Simulation summary

crystal; space group; functional; remark; p-type Fermi-level pinning energy relative to the valence band maximum [eV]; n-type doping limit below the CBM [eV]
MgSn2O5; Cmcm; r2SCAN with HSE06 band edges; -; 1.72; -0.60
wolframite-type magnesium wolframate; -; r2SCAN with HSE06 band edges; only lower bounds; 1.50; -0.08
WAlO4; No. 12; r2SCAN with HSE06 band edges; only lower bounds; 0.85; -0.95
Zr2BaF10; No. 15; r2SCAN with HSE06 band edges; only lower bounds; 1.17; 0.64